Calculated properties

BaCaAuBi intermetallic (F-43m, no. 216); r2SCAN and r2SCAN+rVV10; maximum Pockels coefficient r_max 2.15 pm/V; (n³r)_max 226 pm/V; maximum electro-optic figure of merit n³r/ε (ε along the field) 6.22 pm/V; refractive index (RI) 4.72
CdZnSi2P4 (I-4); DFT (r2SCAN); maximum Pockels coefficient r_max 3.31 pm/V; (n³r)_max 99.0 pm/V; maximum electro-optic figure of merit n³r/ε (ε along the field) 8.42 pm/V